CoAs2O4 in P42/m, absolute temperature 600 K by r2SCAN+U -> lattice contribution to the thermal conductivity parallel to a 2.1 W/mK, κ_L along b 2.1 W/mK, lattice thermal conductivity κ_l in the c direction 3.8 W/mK
usovite-type Ba2CaCuCr2F14 by HSE06 -> electronic dielectric constant 2.38, refractive index n 1.54, optical anisotropy Δn 0.009, electronic zero-frequency reflectivity R(0) 0.046, electronic polarisability 20.4 Å³ per formula unit
RaF2 in Fm-3m, absolute temperature 300 K by r²SCAN -> phonon frequency below which 50% of the heat is carried for a grain size of 100 nm 59 1/cm, phonon frequency below which 90% of the heat is carried for a grain size of 100 nm 105 1/cm
layered LiTiO2 in R-3m, double counting: following, kelvin: 600 by r2SCAN+DMFT at 600 K -> magnetic-ion share of the DMFT DOS at the gap edge where that share is smaller (0 if gapless or if a wide band sets the gap) 0.00 %